{"compound": "monoclinic Sn4GeSe10", "space_group": "#12", "system": "isolated sheet, 1L nanosheet", "method": "r²SCAN+D3(BJ)", "cleavage energy [J m⁻²]": 0.30}